{"compound": "Na2AlH5", "space_group": "P4/mmm", "system": "+3.6% biaxial strain in the (110) plane", "method": "HSE06 hybrid DFT", "mean electron mass [m_e]": 0.44}